Computed values

Calculations on tetragonal FeNi₂ZnN (P4/mmm) with r²SCAN yield a field gradient Vzz (Zn) of 1.29 ×10²¹ V/m², a field gradient's asymmetry (Zn) of 0.00, a quadrupole coupling size (Zn) of 3.81 MHz, a highest NQR line (Zn) of 1.14 MHz, a field gradient Vzz (N) of -1.15 ×10²¹ V/m² and a field gradient's asymmetry (N) of 0.00.
With r²SCAN, we obtain for YbCN3H3 (P63/m) a field gradient Vzz (C) of 3.35 ×10²¹ V/m², a field gradient's asymmetry (C) of 0.00, a field gradient Vzz (N) of 6.30 ×10²¹ V/m², a field gradient's asymmetry (N) of 0.37, a quadrupole coupling size (N) of 3.12 MHz and a highest NQR line (N) of 2.62 MHz.
With r2SCAN+rVV10, we obtain for LaMgInBi3 (P21/m) a field gradient Vzz (La) of 4.91 ×10²¹ V/m², a field gradient's asymmetry (La) of 0.84, a quadrupole coupling size (La) of 24.5 MHz, a highest NQR line (La) of 4.85 MHz, a field gradient Vzz (Mg) of -0.68 ×10²¹ V/m² and a field gradient's asymmetry (Mg) of 0.15.
With r²SCAN, we obtain for tetragonal Y₂Pd₂Pt₄Si (I4/mmm) a field gradient Vzz (Si) of 1.83 ×10²¹ V/m² and a field gradient's asymmetry (Si) of 0.00.
Calculations on monoclinic MgScNb₂N₄ (P2/m) with r²SCAN yield a field gradient Vzz (Mg) of -0.13 ×10²¹ V/m², a field gradient's asymmetry (Mg) of 0.56, a quadrupole coupling size (Mg) of 0.606 MHz, a highest NQR line (Mg) of 0.172 MHz, a field gradient Vzz (Sc) of 0.28 ×10²¹ V/m² and a field gradient's asymmetry (Sc) of 0.09.
With r²SCAN, we obtain for orthorhombic ScNiSn₃ (Cmmm) a field gradient Vzz (Sc) of -0.31 ×10²¹ V/m², a field gradient's asymmetry (Sc) of 0.49, a quadrupole coupling size (Sc) of 1.66 MHz, a highest NQR line (Sc) of 0.346 MHz, a field gradient Vzz (Ni) of -2.05 ×10²¹ V/m² and a field gradient's asymmetry (Ni) of 0.66.
Calculations on orthorhombic BiGa₂RuO₈ (Cmmm) with r²SCAN yield a field gradient Vzz (Bi) of 32.7 ×10²¹ V/m², a field gradient's asymmetry (Bi) of 0.69, a quadrupole coupling size (Bi) of 334 MHz, a highest NQR line (Bi) of 53.4 MHz, a field gradient Vzz (Ga) of 3.57 ×10²¹ V/m² and a field gradient's asymmetry (Ga) of 0.19.
With r2SCAN+rVV10, we obtain for monoclinic K₂ThSnS₄ (P2/m) a field gradient Vzz (Th) of 20.3 ×10²¹ V/m², a field gradient's asymmetry (Th) of 0.70, a quadrupole coupling size (Th) of 1528 MHz, a highest NQR line (Th) of 425 MHz, a field gradient Vzz (Sn) of 2.63 ×10²¹ V/m² and a field gradient's asymmetry (Sn) of 0.30.
With r²SCAN, we obtain for triclinic LaNiC (P-1) a field gradient Vzz (La) of -20.8 ×10²¹ V/m², a field gradient's asymmetry (La) of 0.82, a quadrupole coupling size (La) of 104 MHz, a highest NQR line (La) of 20.6 MHz, a field gradient Vzz (Ni) of 10.9 ×10²¹ V/m² and a field gradient's asymmetry (Ni) of 0.88.
With r²SCAN, we obtain for orthorhombic La₃PdSi₃ (Imm2) a field gradient Vzz (Pd) of 19.5 ×10²¹ V/m², a field gradient's asymmetry (Pd) of 0.02, a quadrupole coupling size (Pd) of 311 MHz and a highest NQR line (Pd) of 93.3 MHz.
With r²SCAN, we obtain for Lu(TeO3)Br (Pnma) a field gradient Vzz (Lu) of -22.8 ×10²¹ V/m², a field gradient's asymmetry (Lu) of 0.25, a quadrupole coupling size (Lu) of 1925 MHz, a highest NQR line (Lu) of 410 MHz, a field gradient Vzz (Te) of -45.7 ×10²¹ V/m² and a field gradient's asymmetry (Te) of 0.32.
Calculations on orthorhombic ScRhIrZn (Pmmm) with r²SCAN yield a field gradient Vzz (Zn) of -1.65 ×10²¹ V/m², a field gradient's asymmetry (Zn) of 0.18, a quadrupole coupling size (Zn) of 4.87 MHz and a highest NQR line (Zn) of 1.45 MHz.
Calculations on BaZr3Se6 (P21/m) with r2SCAN+rVV10 yield a field gradient Vzz (Ba) of 11.4 ×10²¹ V/m², a field gradient's asymmetry (Ba) of 0.97, a quadrupole coupling size (Ba) of 65.1 MHz and a highest NQR line (Ba) of 37.3 MHz.
Calculations on tetragonal RuOF (P4₁2₁2) with r²SCAN yield a field gradient Vzz (Ru) of -7.18 ×10²¹ V/m², a quadrupole coupling size (Ru) of 79.9 MHz, a highest NQR line (Ru) of 23.0 MHz, a field gradient Vzz (O) of -3.90 ×10²¹ V/m² and a field gradient's asymmetry (O) of 0.77.
With r2SCAN+U+rVV10, we obtain for tetragonal Ag₂CoCl₄ (I-42m) a field gradient Vzz (Cl) of -7.15 ×10²¹ V/m², a field gradient's asymmetry (Cl) of 0.30, a quadrupole coupling size (Cl) of 14.1 MHz and a highest NQR line (Cl) of 7.17 MHz.
With r²SCAN, we obtain for orthorhombic Mg₂Pt₄Ga₃ (Cmce) a field gradient Vzz (Mg) of -0.99 ×10²¹ V/m², a field gradient's asymmetry (Mg) of 0.82, a quadrupole coupling size (Mg) of 4.76 MHz and a highest NQR line (Mg) of 1.30 MHz.